First-principles data

MgV₂Se₄ in C2/m, No. 12 by PBEsol → cell volume V (14 atoms) 258.5 Å³, volume per atom 18.46 Å³
Ti₂RuNiGe₂ in Pmn2₁, No. 31 by PET-OMat-S (machine-learned potential) → cell volume 177.1 Å³, number of atoms in the cell 12
PdCu3 in I4/mmm by r2SCAN → unit cell volume 99.12 Å³, number of formula units Z 2
delafossite AgAlO₂ in R3̄m, No. 166 by SevenNet-l3i5 (machine-learned potential) → volume of the conventional unit cell (hexagonal axes) 136.9 Å³, number of atoms in the cell 12
Pd₃TeS₃Se₂ in P3m1, No. 156 by HSE06+D3(BJ) → unit cell volume 160.4 Å³, number of atoms in the cell 9, volume per atom 17.83 Å³
HfZr₂N₄ in I4̄2d, No. 122 by r2SCAN → cell volume (Z = 4) 307.2 Å³, volume per atom 10.97 Å³
SrCaPb2O6 in Imm2 by SevenNet-l3i5 (machine-learned potential) → unit-cell volume 300.8 Å³, number of formula units Z 2
ZrTiTe in Pnma, No. 62 by r2SCAN → volume of the unit cell (Z = 4) 243.2 Å³, volume per atom 20.27 Å³
SrClBr in R3̄m, No. 166 by SevenNet-0 (machine-learned potential) → unit cell volume (hexagonal axes) 577.4 Å³, number of formula units Z 6
Ba₄TeSI₂ in Cmmm, No. 65 by PBEsol → volume of the conventional unit cell (Z = 2) 610.2 Å³
LaScNi2Ga2 in P-3m1 by HISS+SOC → unit-cell volume 109.8 Å³, number of atoms in the cell 6
Co6Mn5Fe in C2/m by HSE06 (remark: doubtful: it relaxed to a cell whose proportions differ from the given one's by over 8%) → conventional cell volume (24 atoms) 327.9 Å³
KMnFeO₄ in P2₁/m, No. 11 by r2SCAN+U → unit cell volume (Z = 2) 188.6 Å³, volume per atom 13.47 Å³
HgSn4Se4 in I-42m by PBE → unit cell volume 627.1 Å³, number of atoms in the cell 18
Hf2W3 in R-3m by r2SCAN+SOC → volume of the unit cell (hexagonal axes, Z = 3) 264.7 Å³
Mg₆ZnS₇ in R3̄m, No. 166 by PET-OMat-S+D3(BJ) (machine-learned potential) → cell volume V (hexagonal axes, 42 atoms) 711.4 Å³
PdTe₂ in Pa3̄, No. 205 by PET-MAD-S 1.6 (machine-learned potential) → unit cell volume (Z = 4) 303.4 Å³
Au2CuSn3 in C2/m by PBE → volume of the conventional unit cell 535.2 Å³, number of formula units Z 4, volume per atom 22.30 Å³
Sc₄Zr₃TiIn₄ in C2/m, No. 12 by PET-OMat-S (machine-learned potential) → volume of the conventional unit cell 534.7 Å³, number of atoms in the cell 24, volume per atom 22.28 Å³
Nb₃Cu in Pm3̄n, No. 223 by HSE06 → unit cell volume 132.1 Å³, number of formula units Z 2
rock-salt MgSe by PBE → unit cell volume (8 atoms) 166.7 Å³, volume per atom 20.84 Å³
Zr₃Ru₅Si₂ in P4/mbm, No. 127 by r2SCAN → cell volume V (20 atoms) 315.8 Å³, volume per atom 15.79 Å³
SrMnO₂Cl in Cmcm, No. 63 by r2SCAN+U → unit cell volume (Z = 4) 368.2 Å³
AgTe₂ in P3̄m1, No. 164 by r2SCAN+rVV10 → unit cell volume 159.3 Å³, number of formula units Z 2